Calculated properties

a learned potential, harmonic, at constant volume, on a structure that the potential relaxed and DFT didn't predicts that Zr$_{6}$OsPb$_{2}$ in P$\bar{6}$2m (element: Os) has a harmonic heat capacity at 298 K by a learned potential of 216.9 J/(mol K). PET-OMAD-S (machine-learned potential) predicts that BaSrCl$_{4}$ in P4/mmm has an average linear thermal expansion coefficient at 300 K of 26.32 10⁻⁶/K, an overall Grueneisen parameter (T = 300 K) of 2.053, a heat capacity at constant pressure (300 K) of 151.86 J/(mol K) and an entropy (298.15 K) of 242.64 J/(mol K). DFT-PBEsol predicts that RuRhNiAl$_{3}$ in P4mm has a lowest optical-branch frequency at the BZ center (negative for an imaginary mode) of 121.8 cm^-1, an average linear thermal expansion coefficient at 300 K of 8.860 10⁻⁶/K, an overall Grueneisen parameter (T = 300 K) of 1.821, a heat capacity at constant pressure (300 K) of 135.54 J/(mol K) and an entropy (298.15 K) of 147.42 J/(mol K). PET-MAD, anharmonic (SCPH), at 300 K, on a structure that the potential relaxed and DFT didn't predicts that CuScSe$_{2}$ in P2$_{1}$/m (temperature: 300) has a volume at 300 K from SCPH with a machine-learned potential of 21.76 Å3/atom and a vibrational entropy at 300 K from SCPH with a machine-learning potential of 142.8 J/(mol K). PET-OMAD-S (machine-learned potential) predicts that chalcopyrite copper indium telluride (CuInTe2) has an average linear thermal expansion coefficient at 300 K of 7.559 10⁻⁶/K, an overall Grueneisen parameter (T = 300 K) of 0.815, a heat capacity at constant pressure (300 K) of 97.24 J/(mol K) and an entropy (298.15 K) of 175.88 J/(mol K). Experiment gives CuInTe2 (I-42d) a linear thermal expansion coefficient of 7.1 10⁻⁶/K and a standard entropy of 180.8 J/(mol K) (298 K, integrated from measured Cp, low-temperature calorimetry). PET-OMAD-S (machine-learned potential) predicts that NaBiSe$_{2}$ in R$\bar{3}$m has a lowest optical-branch frequency at the BZ center (negative for an imaginary mode) of 78.04 cm^-1, an average linear thermal expansion coefficient at 300 K of 24.39 10⁻⁶/K, an overall Grueneisen parameter (T = 300 K) of 1.722, a heat capacity at constant pressure (300 K) of 101.00 J/(mol K) and an entropy (298.15 K) of 175.32 J/(mol K). DFT-PBEsol predicts that LuScP$_{2}$O$_{8}$ in I$\bar{4}$m2 has an entropy (298.15 K) of 185.0 J/(mol K), a direction-averaged n(0) of 1.905 and a birefringence (n$_{e}$ − n$_{o}$) of 0.128. DFT-PBEsol gives B2 YRh in Pm$\bar{3}$m an average linear thermal expansion coefficient at 300 K of 9.517 10⁻⁶/K, an overall Grueneisen parameter (T = 300 K) of 1.652, a heat capacity at constant pressure (300 K) of 49.52 J/(mol K) and an entropy (298.15 K) of 77.98 J/(mol K). PBEsol, quasi-harmonic to first order, at constant pressure, with the electrons' part, if any gives TmB2C2 in P4/mbm an isobaric heat capacity C$_{p}$ at 300 K (PBEsol) of 72.5 J/(mol K). PET-OMAD-S (machine-learned potential) gives rock salt potassium bromide (KBr) in Fm$\bar{3}$m an average linear thermal expansion coefficient at 300 K of 42.56 10⁻⁶/K, an overall Grueneisen parameter (T = 300 K) of 1.642, a heat capacity at constant pressure (300 K) of 52.18 J/(mol K) and an entropy (298.15 K) of 97.74 J/(mol K). In the lab, KBr (Fm-3m) shows a linear thermal expansion coefficient of 43 10⁻⁶/K (293 to 333 K), a Grüneisen parameter of 1.43 (adiabatic decompression), a heat capacity of 12.52 cal/(mol K) (298 K) and a standard entropy of 95.9 J/(mol K) (298 K). DFT-PBEsol gives Al$_{2}$AsP in R$\bar{3}$m a lowest optical-branch frequency at the BZ center (negative for an imaginary mode) of 138.7 cm^-1, an average linear thermal expansion coefficient at 300 K of 13.68 10⁻⁶/K, an in-plane (⊥ c) coefficient of linear thermal expansion at 300 K of 15.59 10⁻⁶/K, a c-axis coefficient of thermal expansion (CTE) at 300 K of 9.862 10⁻⁶/K, an overall Grueneisen parameter (T = 300 K) of 1.782 and a heat capacity at constant pressure (300 K) of 94.92 J/(mol K). PBEsol, quasi-harmonic to first order, at constant pressure, with the electrons' part, if any gives Y$_{2}$Hg$_{3}$Pb$_{3}$ in Pmmm an isobaric heat capacity C$_{p}$ at 300 K (PBEsol) of 208.0 J/(mol K). PBEsol, quasi-harmonic to first order, at constant pressure gives Y$_{4}$Se$_{3}$S$_{3}$ in R32 an isobaric heat capacity C$_{p}$ at 300 K (PBEsol) of 237 J/(mol K). PET-OMat, harmonic (on a structure that the potential relaxed and DFT didn't) gives Mn$_{5}$Cu$_{8}$Sb in Cmmm an ω$_{upper}$/ω$_{lower}$ of the lowest phonon gap (MLIP, 1 if none) of 1, a zero-point energy from a machine-learned potential of 30.6 meV per atom, a MLIP vibrational entropy S$_{vib}$ at 298 K of 462 J/(mol K) and a harmonic heat capacity at 298 K by a learned potential of 330 J/(mol K). PBEsol, harmonic, at constant volume predicts that LuOF in R-3m has a PBEsol harmonic phonon heat capacity C$_{V}$ at 298 K of 62.1 J/(mol K). PBEsol, harmonic, at constant volume gives Mn7ThO12 in Im-3 a PBEsol harmonic phonon heat capacity C$_{V}$ at 298 K of 400 J/(mol K).